## ZnHfO3 (R-3)
DFT-PBEsol results
long-wavelength refractive index (mean over directions): 2.185
birefringence (extraordinary less ordinary index): -0.132